DFT results

Task: estimate the DFT (r2SCAN) result for MnFe3 (space group P-6m2).
Answer: plasma energy ħω_p 6.31 eV, root-mean-square Fermi velocity 4.93 ×10⁵ m/s, resistivity–mean free path product (ρλ) 8.12 ×10⁻¹⁶ Ω m², lowest free-carrier plasma energy 6.27 eV, maximum plasma frequency 6.33 eV and best-axis ρλ 7.54 ×10⁻¹⁶ Ω m²

Task: estimate the DFT (r2SCAN) result for La4In3Sn (space group I4/mmm).
Answer: resistivity–mean free path product along the worst axis 31.0 ×10⁻¹⁶ Ω m²

Task: estimate the HSE06+BSE result for MgSO4 (space group Pmn21).
Answer: binding energy of the first direct exciton 1.447 eV and refractive index n at 589 nm with electron-hole interaction 1.649
When MgSO4 (phase not stated) is measured, the refractive index is 1.56 (293 K).

Q: What does DFT (r2SCAN) give for TiWN2 (space group P63/mmc)?
A: The mass per unit volume is 11.01 g cm⁻³, the E_coh is 6.53 eV atom⁻¹ and the density of states at the Fermi level is 0.51 per eV per atom.

Task: estimate the DFT (r2SCAN) result for CuAu4Al3 (space group I4/mmm).
Answer: imaginary part of the dielectric constant due to interband transitions at 0.5 eV 78, imaginary part of the dielectric constant due to interband transitions at 0.75 eV 49, imaginary part of the dielectric constant due to interband transitions at 1 eV 37, imaginary part of the dielectric constant due to interband transitions at 1.25 eV 27, imaginary part of the dielectric constant due to interband transitions at 1.5 eV 28 and imaginary part of the dielectric constant due to interband transitions at 2 eV 23

Task: estimate the DFT (r2SCAN) result for CaCoPN (space group P4/nmm).
Answer: Co quadrupolar coupling constant C_Q (absolute value) 25.3 MHz, maximum cobalt nuclear quadrupole resonance (NQR) frequency 5.42 MHz, principal component of the electric field gradient at the phosphorus site -0.93 ×10²¹ V/m², asymmetry parameter η of the P EFG tensor 0.00, principal component of the electric field gradient at the nitrogen site 1.59 ×10²¹ V/m² and asymmetry parameter η of the N EFG tensor 0.00

Task: estimate the HSEsol result for Zn4SeS3 (space group Pmn21).
Answer: total (electronic + ionic) dielectric constant 8.3

Q: What does DFT (r2SCAN) give for TbNi4Au (space group F-43m)?
A: The unscreened free-electron (Drude) plasma energy is 3.24 eV, the lowest volume plasmon energy E_p is 10.58 eV, the LSPR quality factor −ε′/ε″ (λ = 633 nm) is 0.37, the total solar absorptance of an opaque surface is 37 %, the fraction of daylight transmitted by a 10-nm-thick film is 21 % and the mean imaginary dielectric constant ε₂ due to interband transitions at wavelengths of 800 to 2500 nm is 46.

Task: estimate the DFT (r2SCAN) result for Sc3Ga2Al4 (space group C2/m).
Answer: Al 3p electron count per atom (filled states) 2.3 and aluminum 3p band centre (filled states only, Fermi level at zero) -3.38 eV

Q: What does DFT (r2SCAN) give for Sr2WO4S (space group P-1)?
A: The heat of formation is -2.72 eV atom⁻¹.

Task: estimate the hybrid DFT (HSE06) result for BaCoRuO6 (space group P312).
Answer: largest magnitude of the magnetisation integrated over one Ru-centred atomic sphere 0.61 μB

Task: estimate the r²SCAN+U result for Ba2GdMoO6 (space group C2/m).
Answer: electron m* (∥ a) 0.53 m₀ and effective electron mass along c* 0.56 m₀